molybdenum dichloride dioxide (space group Cc) was studied in hybrid DFT (HSE06), where its computed least direct gap equals 3.25 eV.

Within r2SCAN+rVV10, Na2Li3Hg2Bi5 (space group I4mm) is found to have a width of the hyperbolic range of photon energy of 0.17 eV, a chroma C* of 4, a lightness L* of 87, a redness a* of 2, a yellowness b* of -3 and a least plasma energy over polarisations of 1.28 eV.

ThAsSe (space group P4/nmm) (wavelength: 555, thickness: 200) was studied in DFT (PBEsol), where its least plasma energy over polarisations equals 1.46 eV, its ratio of the second-greatest to the greatest of the three principal plasma energies equals 1, its reflectance at 555 nm equals 31 %, its plasmonic quality −ε1/ε2 at 555 nm equals 0.00, its lightness L* equals 64 and its redness a* equals 3.

Within DFT (PBE), zinc-blende ZnSe is found to have a mean electron mass of 0.09 m_e. In experiments on it, the electron mass is 0.16 m_e (298 K, density-of-states).

The (0001) face of KAc3P2Te2 (space group R-3m) was studied in r2SCAN+rVV10, where its surface semilocal ionisation energy equals 2.46 eV and its surface semilocal electron affinity equals 1.61 eV.

ZrNb2C3 (space group P-3m1) was studied in DFT (PBE), where its density of states within about 0.2 eV of the Fermi level equals 0.317 states/eV per atom.

Within r2SCAN+U+rVV10, Rb2CoI4 (space group I-42m) is found to have a density of 4.22 g/cm³ and an energy above competing phases of 34 meV/atom. Experimentally, Rb2CoI4 (Sr2GeS4 type, P21/m) has a density of 4.02 g/cm³ (single crystal, measured density).

Ca3La2Zn5Se4 (space group R-3m) (pair: Ca La) was studied in PET-MAD, in a cluster expansion on structures that the potential relaxed and DFT didn't, where its disordering temperature by a learned potential's cluster expansion equals 2518 K, its share of antisites at 1000 K by a learned potential's cluster expansion equals 4.9 % and its ordering energy by a learned potential's cluster expansion equals 52 meV per atom.